ordered Hg0.25Cd0.75S0.25Te0.75 [R3m, No. 160] | Stillinger-Weber (force field) | conventional cell volume (hexagonal axes): 754.6 Å³ | number of atoms in the cell: 24
Cr2SbTe6 [P-31m, No. 162] | DFT (r2SCAN) (remark: not the ground state) | conventional cell volume (Z = 1): 258.2 Å³
hexagonal ZrO | DFT-PBEsol | conventional cell volume: 75.50 Å³ | number of atoms in the cell: 6 | volume per atom: 12.58 Å³
Ag4CuS2 [R-3m] | DFT (r2SCAN) | conventional cell volume (hexagonal axes): 383.4 Å³ | number of formula units Z: 3